At the r2SCAN+U level, the (001) face of triclinic Mn$_3$Fe$_4$V$_6$O$_{24}$ in P$\bar{1}$ (half a plane of O termination above Fe) shows a filled surface states above valence top of 0.22 eV and a tensile surface stress averaged over directions of 0.2 N/m. According to r2SCAN, the (100) surface of olivine-type Mg2SiS4 in Pnma (ending in Mg over 2 S) has a filled surface states above valence top of 0.42 eV and a tensile surface stress averaged over directions of -1.4 N/m. According to r2SCAN, the (20$\bar{1}$) face of monoclinic Zn(N$_3$)$_2$ in C2 (half a plane of N termination above N) has a filled surface states above valence top of 0.77 eV, an empty surface states below conduction bottom of 0.33 eV and a tensile surface stress averaged over directions of 0.0 N/m. At the r2SCAN+U level, the (100) face of tetragonal SrLaCrO$_4$ in I4mm (SrLaCrO$_4$ termination above SrLaCrO$_4$) shows a filled surface states above valence top of 0.23 eV, an empty surface states below conduction bottom of 0.16 eV and a tensile surface stress averaged over directions of 1.0 N/m.